Computed values

crystal; space group; theory; result
RbCuPaS3; Cmcm; r2SCAN+rVV10; "convex hull distance ΔE_hull 0.0 meV per atom; atomisation energy per atom 5.04 eV atom⁻¹; calculated density 5.28 g/cc; formation enthalpy with spin-orbit coupling -1.528 eV atom⁻¹"
CaNa2P4O12; P4/nbm; r2SCAN meta-GGA; "convex hull distance ΔE_hull 0.0 meV per atom; atomisation energy per atom 5.30 eV atom⁻¹; calculated density 2.90 g/cc"